crystal; method; remark; result; measured
TaAl3 on In2AsP(001); r2SCAN with HSE06 band edges; this method failed its lab check; "electron injection barrier -0.12 eV; hole injection barrier 0.87 eV"; -
SnO (001) with a Ti5Al2C3 (0001) overlayer; r2SCAN+rVV10 with HSE06 band edges; this method failed a lab check: a barrier's change between two metals on one substrate; "electron injection barrier -0.143 eV; hole injection barrier 0.385 eV"; -
V3Ir/GaN (10-10); r2SCAN with HSE06 band edges; this method failed its lab check; "electron injection barrier 0.53 eV; hole injection barrier 2.63 eV"; -
Ti5Si3 on Si(001), with segregated Mg; r2SCAN with HSE06 band edges; this method failed its lab check; "electron injection barrier 0.26 eV; hole injection barrier 0.86 eV"; -
Tl(0001) on ThO2(111) (fluorite structure); r2SCAN+rVV10 with HSE06 band edges; -; electron injection barrier 2.29 eV; -
Au3In/ZnTe (001); r2SCAN with HSE06 band edges; this method failed its lab check; "electron injection barrier 1.24 eV; hole injection barrier 0.72 eV"; -
Al/c-BN (110); r2SCAN with HSE06 band edges; this method failed its lab check; "electron injection barrier 2.93 eV; hole injection barrier 2.85 eV"; -
SiSe2 (010) with a LaZn (100) overlayer; r2SCAN+rVV10 with HSE06 band edges; this method failed a lab check: a barrier's change between two metals on one substrate; "electron injection barrier 0.988 eV; hole injection barrier 1.67 eV"; -
TiAl3 on AlN(000-1); r2SCAN with HSE06 band edges; this method failed its lab check; "electron injection barrier 1.76 eV; hole injection barrier 3.85 eV"; -
t-ZrO2 (001) with a LuMg (100) overlayer; r2SCAN+rVV10 with HSE06 band edges; this method failed a lab check: a barrier's change between two metals on one substrate; "electron injection barrier 0.86 eV; hole injection barrier 4.83 eV"; -
film of TiN (001) on scheelite-type CaWO4 (112); r2SCAN+rVV10 with HSE06 band edges; -; electron injection barrier 0.570 eV; -
P-6m2 ZrTe(10-10) on Fm-3m NaCl(100), fit 2; r2SCAN+rVV10 with HSE06 band edges; this method failed a lab check: a barrier's change between two metals on one substrate; "electron injection barrier 3.53 eV; hole injection barrier 3.15 eV"; -
In(101) on ZnO(11−20) (wurtzite structure); r2SCAN+rVV10 with HSE06 band edges; -; electron injection barrier -0.0420 eV; "In on ZnO: Schottky barrier for electrons = 0.3 eV (300 K, n-type; average where reported values spread)"
La/InGaP2 (110); r2SCAN with HSE06 band edges; "this method failed a lab check: a barrier's change between two contacts on one III–V crystal; this method failed a lab check: a barrier's change between two nitrides or other such compounds on Si or Ge"; "electron injection barrier 0.779 eV; hole injection barrier 0.955 eV"; -
BaZrO3 (100) with an IrO2 (110) overlayer; r2SCAN+rVV10 with HSE06 band edges; this method failed a lab check: a barrier's change between two metals on one substrate; "electron injection barrier 2.68 eV; hole injection barrier 2.00 eV"; -
YAlO3 (100) with an Ag (110) overlayer; r2SCAN+rVV10 with HSE06 band edges; this method failed a lab check: a barrier's change between two metals on one substrate; "electron injection barrier 3.14 eV; hole injection barrier 4.21 eV"; -
Mg3Sb2 (0001) with a V5Si3 (110) overlayer; r2SCAN+rVV10 with HSE06 band edges; this method failed a lab check: a barrier's change between two metals on one substrate; "electron injection barrier -0.29 eV; hole injection barrier 0.81 eV"; -
film of Rh (111) on HfO2 (100) (polar orthorhombic hafnia type); r2SCAN+rVV10 with HSE06 band edges; -; electron injection barrier 2.46 eV; -
CuSe2 on ZnO(10-10); r2SCAN with HSE06 band edges; this method failed its lab check; "electron injection barrier 0.65 eV; hole injection barrier 1.85 eV"; -
RhTe2/6H-SiC (0001); r2SCAN with HSE06 band edges; this method failed its lab check; "electron injection barrier 1.10 eV; hole injection barrier 1.81 eV"; -
Ti3Ir/Ge (110); r2SCAN with HSE06 band edges; this method failed its lab check; "electron injection barrier 0.72 eV; hole injection barrier -0.06 eV"; -
MgAl2O4 (111) with a Ti3Al (0001) overlayer; r2SCAN+rVV10 with HSE06 band edges; this method failed a lab check: a barrier's change between two metals on one substrate; "electron injection barrier 2.26 eV; hole injection barrier 5.01 eV"; -
LaTe on InAlAs2(001); r2SCAN with HSE06 band edges; this method failed its lab check; "electron injection barrier 0.08 eV; hole injection barrier 1.28 eV"; -
RbSmSe2 (10-14) with a TaRu (101) overlayer; r2SCAN+rVV10 with HSE06 band edges; "this method failed a lab check: a barrier's change between two metals on one substrate; 4f levels left out"; "electron injection barrier 0.31 eV; hole injection barrier 2.20 eV"; -